Calculated properties

Crystal, Space group, Functional, Result
Sr2AlO4, #139, MACE-MPA-0 (machine-learned potential), volume of the conventional unit cell 187.3 Å³; number of atoms in the cell 14
Sn4Ge4TeSSe6, Pm, r2SCAN, volume of the conventional unit cell (16 atoms) 422.0 Å³